First-principles data

KPuBr4 in C2/m, No. 12 / r²SCAN+rVV10 / net magnetic moment of the monolayer: 5 μB per formula unit / layer thickness d (between outermost atomic centres): 3.14 Å / interlayer spacing in the crystal: 5.75 Å / shortest interatomic distance between layers: 3.70 Å
CrRhTe4 in P2/m, No. 10 / r²SCAN+rVV10 / net magnetic moment of the monolayer: 2.78 μB per formula unit / layer thickness d (between outermost atomic centres): 3.35 Å / interlayer spacing in the crystal: 5.74 Å / shortest interatomic distance between layers: 3.58 Å